Simulation summary

crystal; symmetry; system; method; remark; result
SiP2O7 (silicon pyrophosphate); P63/m; (0001) biaxial strain, ε = -1%; DFT (PBEsol); -; "hole mass (harmonic mean over directions) 1.869 m_e; energy relative to the unstrained cell 1.441 meV/atom; mean in-plane stress, positive in tension -1.485 GPa"
HgCuAgF6; P42nm; -; r2SCAN meta-GGA; -; volume 14 Å³ per atom
C19H16ClNO2; P-1; -; r2SCAN+rVV10; -; "electron mass (at 11° from [1−10]) 7.5 m_e; electron mass (at 18° from c) 12 m_e"
PdCu2K2Cl6; C2/m; -; r2SCAN+rVV10; -; calculated least direct gap 0.74 eV
RaBAsO5; P3121; -; r2SCAN meta-GGA; -; distance to the next valence band 0.41 eV
Au3AgMg2; P4/mmm; -; r2SCAN meta-GGA; -; "unscreened plasma energy of free electrons 7.90 eV; plasmonic quality −ε1/ε2 at 633 nm 2.2; sunlight absorbed by an opaque piece 16 %; daylight through a 10 nm film 31 %; width of hyperbolic range 0.00 eV; mean interband ε2 from 800 to 2500 nm 37"
BiS2 (bismuth disulfide); C2/m; -; r2SCAN+rVV10; -; lattice thermal conductivity in its best direction at 300 K by the Boltzmann equation in r2SCAN 2.52 W/(m K)
amorphous gallium-silicon-tellurium-selenium (13 at.% Ga, 16 at.% Si, 56.1 at.% Te and 14.9 at.% Se); -; -; HSE06 hybrid DFT; a learned potential made the glass; calculated gap without tail states 1.690 eV